lead metatantalate (PbTa2O6) [R-3m, #166] / r2SCAN meta-GGA / cell volume V (hexagonal axes): 1098 Å³ / number of formula units Z: 9
NiAl4 [R-3m] / HSE06 hybrid DFT / cell volume (hexagonal axes): 220.7 Å³ / number of formula units Z: 3